First-principles data

- LiScOSe in No. 119: r2SCAN shifted to the HSE06 gap theoretical absorption onset relative to the band gap 1.48 eV, direct absorption onset at α = 10 μm⁻¹ 3.82 eV, direct absorption coefficient at 589 nm 0.00 per μm, limiting efficiency of a 0.5-micrometre-thick solar cell based on the direct absorption spectrum 3.2 %